{"compound": "hexagonal Ga2Sm", "space_group": "P6/mmm", "method": "r²SCAN", "shear modulus [GPa]": 63.6, "Young's modulus [GPa]": 151, "Poisson ratio": 0.19, "density [g/cm³]": 7.39, "hydrostatic bulk modulus [GPa]": 78.0, "universal anisotropy index": 0.15}
{"compound": "orthorhombic Sn2CaBaO6", "space_group": "Pmn2_1", "method": "r²SCAN", "shear modulus [GPa]": 85.4, "Young's modulus [GPa]": 217, "Poisson ratio": 0.27, "density [g/cm³]": 6.35, "hydrostatic bulk modulus [GPa]": 157, "universal anisotropy index": 0.02}
{"compound": "tetragonal Ni4LaB4", "space_group": "P4_2/n", "method": "r²SCAN", "shear modulus [GPa]": 79.1, "Young's modulus [GPa]": 209, "Poisson ratio": 0.32, "density [g/cm³]": 7.05, "hydrostatic bulk modulus [GPa]": 192, "universal anisotropy index": 0.31}
{"compound": "monoclinic PdHg2Rb2Cl8", "space_group": "C2/m", "method": "r2SCAN+rVV10", "shear modulus [GPa]": 9.4, "Young's modulus [GPa]": 24.2, "Poisson ratio": 0.28, "density [g/cm³]": 4.58, "hydrostatic bulk modulus [GPa]": 18.3, "universal anisotropy index": 0.51}
{"compound": "tetragonal MoKN2", "space_group": "I-42d", "method": "r²SCAN", "shear modulus [GPa]": 18, "Young's modulus [GPa]": 50}
{"compound": "α-ZrP (Zr(HPO4)2·H2O)", "measured": "density 2.72 g/cm³ (α)", "method": "r2SCAN+rVV10", "shear modulus [GPa]": 26.1, "Young's modulus [GPa]": 57.4, "Poisson ratio": 0.10, "density [g/cm³]": 2.92, "hydrostatic bulk modulus [GPa]": 23.7, "universal anisotropy index": 1.5}
{"compound": "tetragonal InPt9Fe2", "space_group": "P4/mmm", "method": "r²SCAN", "shear modulus [GPa]": 81.5, "Young's modulus [GPa]": 219, "Poisson ratio": 0.35, "density [g/cm³]": 18.1, "hydrostatic bulk modulus [GPa]": 237, "universal anisotropy index": 0.28}
{"compound": "Ba2Au3Ga4Sn", "space_group": "P-4m2", "method": "r²SCAN", "shear modulus [GPa]": 24.8, "Young's modulus [GPa]": 66.0, "Poisson ratio": 0.33, "density [g/cm³]": 8.94, "hydrostatic bulk modulus [GPa]": 65.0, "universal anisotropy index": 0.21}
{"compound": "Pd7SnP2", "space_group": "I4/mmm", "method": "r²SCAN", "shear modulus [GPa]": 41.8, "Young's modulus [GPa]": 116, "Poisson ratio": 0.39, "density [g/cm³]": 9.90, "hydrostatic bulk modulus [GPa]": 169, "universal anisotropy index": 1.1}
{"compound": "rhombohedral MoW2Ti3C6", "space_group": "R-3m", "method": "r²SCAN", "shear modulus [GPa]": 223, "Young's modulus [GPa]": 545}
{"compound": "orthorhombic InScGe", "space_group": "Cmcm", "method": "r²SCAN", "shear modulus [GPa]": 34.5, "Young's modulus [GPa]": 90.0, "Poisson ratio": 0.30, "density [g/cm³]": 6.18, "hydrostatic bulk modulus [GPa]": 73.1, "universal anisotropy index": 0.81}
{"compound": "rhombohedral BiSbTe3", "space_group": "R3m", "method": "r2SCAN+rVV10", "shear modulus [GPa]": 19, "Young's modulus [GPa]": 47}
{"compound": "monoclinic Zr8C4N3", "space_group": "C2/m", "method": "r²SCAN", "shear modulus [GPa]": 153, "Young's modulus [GPa]": 373, "Poisson ratio": 0.22, "density [g/cm³]": 6.73, "hydrostatic bulk modulus [GPa]": 221, "universal anisotropy index": 0.00}
{"compound": "ThTe", "space_group": "Pm-3m", "method": "r²SCAN", "shear modulus [GPa]": 54, "Young's modulus [GPa]": 135}
{"compound": "CuAu-ordered InAlAs2", "space_group": "P-4m2", "method": "r2SCAN+rVV10", "shear modulus [GPa]": 35, "Young's modulus [GPa]": 91}
{"compound": "Y7Co2Te2", "space_group": "Imm2", "method": "r²SCAN", "shear modulus [GPa]": 33.9, "Young's modulus [GPa]": 85.2, "Poisson ratio": 0.26, "density [g/cm³]": 5.60, "hydrostatic bulk modulus [GPa]": 58.4, "universal anisotropy index": 0.09}
{"compound": "C14H18Cl2HgN2", "space_group": "P-4b2", "method": "r2SCAN+rVV10", "shear modulus [GPa]": 4.3, "Young's modulus [GPa]": 11.8, "Poisson ratio": 0.36, "density [g/cm³]": 2.13, "hydrostatic bulk modulus [GPa]": 13.5, "universal anisotropy index": 1.2}
{"compound": "Pb(HCO2)2", "space_group": "P212121", "method": "r2SCAN+rVV10", "shear modulus [GPa]": 14, "Young's modulus [GPa]": 38}
{"compound": "tetragonal GaAu2Mg2", "space_group": "P4/mbm", "method": "r²SCAN", "shear modulus [GPa]": 25.4, "Young's modulus [GPa]": 69.1, "Poisson ratio": 0.36, "density [g/cm³]": 9.19, "hydrostatic bulk modulus [GPa]": 79.4, "universal anisotropy index": 2.1}
{"compound": "orthorhombic GaMn3V2", "space_group": "Cmmm", "method": "r²SCAN", "shear modulus [GPa]": 76.7, "Young's modulus [GPa]": 181, "Poisson ratio": 0.18, "density [g/cm³]": 6.80, "hydrostatic bulk modulus [GPa]": 95.4, "universal anisotropy index": 0.77}
{"compound": "orthorhombic GaAu2", "space_group": "Cmc2_1", "method": "r²SCAN", "shear modulus [GPa]": 28.5, "Young's modulus [GPa]": 79.2, "Poisson ratio": 0.39, "density [g/cm³]": 14.9, "hydrostatic bulk modulus [GPa]": 117, "universal anisotropy index": 0.82}
{"compound": "tetragonal SnIn4Rh5", "space_group": "P4/mmm", "method": "r²SCAN", "shear modulus [GPa]": 56.9, "Young's modulus [GPa]": 153, "Poisson ratio": 0.35, "density [g/cm³]": 11, "hydrostatic bulk modulus [GPa]": 169, "universal anisotropy index": 0.78}
{"compound": "tetragonal MnTa7Ti4", "space_group": "P4_2/mmc", "method": "r²SCAN", "shear modulus [GPa]": 33, "Young's modulus [GPa]": 92}
{"compound": "K6CoS4", "space_group": "P63mc", "method": "r2SCAN+rVV10", "shear modulus [GPa]": 13.4, "Young's modulus [GPa]": 34.4, "Poisson ratio": 0.29, "density [g/cm³]": 2.27, "hydrostatic bulk modulus [GPa]": 26.6, "universal anisotropy index": 0.13}
{"compound": "rhombohedral TlCdN3O6", "space_group": "R3", "method": "r²SCAN", "shear modulus [GPa]": 14.4, "Young's modulus [GPa]": 38.3, "Poisson ratio": 0.33, "density [g/cm³]": 4.93, "hydrostatic bulk modulus [GPa]": 36.8, "universal anisotropy index": 0.74}
{"compound": "orthorhombic AlTaGe", "space_group": "F222", "method": "r²SCAN", "shear modulus [GPa]": 92.4, "Young's modulus [GPa]": 232, "Poisson ratio": 0.26, "density [g/cm³]": 9.64, "hydrostatic bulk modulus [GPa]": 156, "universal anisotropy index": 1.2}
{"compound": "FeNi2", "space_group": "P-3m1", "method": "r²SCAN", "shear modulus [GPa]": 81, "Young's modulus [GPa]": 214}
{"compound": "tetragonal CrZr10Sb5", "space_group": "I422", "method": "r²SCAN", "shear modulus [GPa]": 57.3, "Young's modulus [GPa]": 147, "Poisson ratio": 0.29, "density [g/cm³]": 7.46, "hydrostatic bulk modulus [GPa]": 114, "universal anisotropy index": 0.41}
{"compound": "tetragonal Ga2Ge2As", "space_group": "I4_1/amd", "method": "r²SCAN", "shear modulus [GPa]": 30, "Young's modulus [GPa]": 78}
{"compound": "hexagonal Sn4Co8Y3", "space_group": "P6_3mc", "method": "r²SCAN", "shear modulus [GPa]": 48, "Young's modulus [GPa]": 127}
{"compound": "hexagonal KAs4O6N3", "space_group": "P6/mmm", "method": "r²SCAN", "shear modulus [GPa]": 15, "Young's modulus [GPa]": 41}
{"compound": "rhombohedral Cs4CI3", "space_group": "R-3m", "method": "r²SCAN", "shear modulus [GPa]": 5, "Young's modulus [GPa]": 14}